Simulation summary

compound, space group, system, method, minimum effective mass of holes over all directions at the HSE06 level [mₑ], largest eigenvalue of the HSE06 hole effective mass tensor [mₑ], assured HSE06 hole DOS effective mass [mₑ], hole Fermi surface complexity factor (HSE06), assured HSE06 complexity factor for holes, smallest HSE06-calculated vertical energy distance from the hole band to the next band near the VB edge [eV]
ordered AgSn₀.₂₅Ge₀.₇₅PH₃I₃, "P1, no. 1", carriers: holes, HSE06, 0.41, 0.75, 0.47, 0.9, 0.9, 0.32